Simulation summary

With r2SCAN+rVV10 with HSE06 band edges, we obtain for P-3m1 Co2AlSi2(01-11) on P-4m2 InGaSb2(100) [zincblende (110)] (remark: this method failed a lab check: a barrier's change between two metals on one substrate) an n-SBH of 0.0657 eV and a p-SBH of 0.0468 eV.

With PET-MAD-S 1.6 (machine-learned potential), we obtain for Al2Sc3N5 (space group C2/m, no. 12) a VRH shear modulus G of 171.7 GPa, a Young's modulus (Voigt–Reuss–Hill average) of 404.7 GPa, a ν (Hill average) of 0.178, a polycrystalline longitudinal sound velocity of 10.16 km s⁻¹, a S-wave velocity of the polycrystalline material of 6.359 km s⁻¹ and a Debye temperature from elastic constants of 964.0 K.

With r2SCAN+rVV10 with HSE06 band edges, we obtain for a gadolinium-for-cesium substitution (GdCs) in Cs3Al2Sb3 (space group P2_1/m, no. 11) (Wyckoff site 2e at 0.96, 0.25, 0.6, growth conditions giving the lowest defect formation energy) a ΔHf (EF = E_VBM + Eg/2) of 1.65 eV.

With r2SCAN+rVV10, we obtain for HfZrLaOx glass (Hf:Zr:La = 39:36:25) (remark: a learned potential made the glass) an electronic dielectric constant of 4.48 and an ε(0) of 23.9.